Computed values

| Formula | Space group | Theory | Electronic specific heat coefficient Cel/T [mJ/(mol K²)] |
|---|---|---|---|
| SrRu₂SiP | I4mm | PBEsol+DMFT | 5.345 |
| Hf₃MnCo₂ | P3̄m1 | PBEsol+DMFT | 17.202 |